[rSCAN] tetragonal Al2NiCo (space group #123): density of states N(E) averaged over approximately E_F ± 0.2 eV = 0.249 states/eV per atom, mean magnitude of the group velocity on the Fermi surface = 8.063 10⁵ m/s, near-E_F spin polarization = 31.90 %, largest local magnetic moment (spin contribution) = 0.977 μ_B
[r2SCAN+rVV10] Hf3Fe4Ga (space group R-3m): density of states N(E) averaged over approximately E_F ± 0.2 eV = 0.739 states/eV per atom
[AM05] tetragonal ReTa4 (space group #87): density of states N(E) averaged over approximately E_F ± 0.2 eV = 0.798 states/eV per atom
[DFT (r2SCAN)] hexagonal Al6IrSi2 (space group #189): density of states N(E) averaged over approximately E_F ± 0.2 eV = 0.182 states/eV per atom
[DFT (r2SCAN)] Zr4GaZnC2 (space group P-6m2): density of states N(E) averaged over approximately E_F ± 0.2 eV = 0.559 states/eV per atom
[DFT (r2SCAN)] rhombohedral SnGe3 (space group #160), +0.5% isotropic strain within the (0001) plane: density of states N(E) averaged over approximately E_F ± 0.2 eV = 0.041 states/eV per atom, energy relative to the unstrained structure = 0.555 meV per atom, average in-plane stress (tensile positive) = 0.688 GPa
[hybrid DFT (HSE06)] tetragonal AgPd2Lu (space group #123): density of states N(E) averaged over approximately E_F ± 0.2 eV = 0.295 states/eV per atom, mean magnitude of the group velocity on the Fermi surface = 3.408 10⁵ m/s, G_Hill = 48.40 GPa, E_VRH = 128.0 GPa, C11 = 173.6 GPa, C12 = 86.71 GPa
[DFT (r2SCAN)] tetragonal Au2CaSi2 (space group #139): density of states N(E) averaged over approximately E_F ± 0.2 eV = 0.261 states/eV per atom
[MS-PBEl] Ti3Te (space group Pm-3n), +2% uniaxial strain along [001], other dimensions held: density of states N(E) averaged over approximately E_F ± 0.2 eV = 1.472 states/eV per atom, energy relative to the unstrained structure = 4.417 meV per atom, applied uniaxial stress (σ > 0 for tension) = 4.141 GPa
[hybrid DFT (HSE06)] rhombohedral Cu4MgP2 (space group #166): density of states N(E) averaged over approximately E_F ± 0.2 eV = 0.096 states/eV per atom
[hybrid DFT (HSE06)] HfCoAl (space group P-62m), (10-10) surface, 11.8 Å film: density of states N(E) averaged over approximately E_F ± 0.2 eV = 0.567 states/eV per atom
[DFT-LDA] SrHgIn3 (space group I4mm), on the lattice of SrCuIn3: density of states N(E) averaged over approximately E_F ± 0.2 eV = 0.278 states/eV per atom
[DFT-LDA] Nb2SC MAX phase (space group #194): density of states N(E) averaged over approximately E_F ± 0.2 eV = 0.451 states/eV per atom
[DFT-LDA] beta-MoB (space group Cmcm), +1% biaxial strain in the (100) plane: density of states N(E) averaged over approximately E_F ± 0.2 eV = 0.469 states/eV per atom, mean magnitude of the group velocity on the Fermi surface = 5.613 10⁵ m/s
[hybrid DFT (HSE06)] tetragonal Al3AgNiPt (space group #99): density of states N(E) averaged over approximately E_F ± 0.2 eV = 0.222 states/eV per atom
[DFT (PBEsol)] Ga4Se3S2 (space group C2/m): density of states N(E) averaged over approximately E_F ± 0.2 eV = 0.197 states/eV per atom, G_Hill = 33.59 GPa, E_VRH = 84.05 GPa, Poisson's ratio (Hill) = 0.251, v_L (polycrystal) = 4.326 km s⁻¹, shear sound speed (polycrystalline) = 2.494 km s⁻¹
[SG4] tetragonal Au4Si (space group #121): density of states N(E) averaged over approximately E_F ± 0.2 eV = 0.129 states/eV per atom
[BEEF-vdW] tetragonal Cu4CdS5 (space group #82): density of states N(E) averaged over approximately E_F ± 0.2 eV = 0.809 states/eV per atom
[WC] rhombohedral PtTi3Hf2 (space group #166): density of states N(E) averaged over approximately E_F ± 0.2 eV = 1.305 states/eV per atom
[rSCAN] orthorhombic Ga2AgCaSi (space group #44), at the lattice parameters of CaCuGa2Si: density of states N(E) averaged over approximately E_F ± 0.2 eV = 0.185 states/eV per atom
[TM] CaOsPtSi2 (space group I-4m2): density of states N(E) averaged over approximately E_F ± 0.2 eV = 0.310 states/eV per atom
[r2SCAN+rVV10] ZrMoTe4 (space group Cm), sheet, 2 layers (remark: doubtful: the average over energy may be far from the value at the Fermi level itself, and can even change the other way): density of states N(E) averaged over approximately E_F ± 0.2 eV = 0.524 states/eV per atom
[DFT (r2SCAN)] InAl3As4 (space group I4/mmm): density of states N(E) averaged over approximately E_F ± 0.2 eV = 0.444 states/eV per atom
[DFT (r2SCAN)] trigonal Ni2PtFeMn2 (space group #156): density of states N(E) averaged over approximately E_F ± 0.2 eV = 0.597 states/eV per atom, near-E_F spin polarization = -53.44 %, largest local magnetic moment (spin contribution) = 3.806 μ_B